Simulation summary

PBEsol run on orthorhombic PbSi4C5 [Imm2] finished: volume of the conventional unit cell = 231.2 Å³, number of formula units Z = 2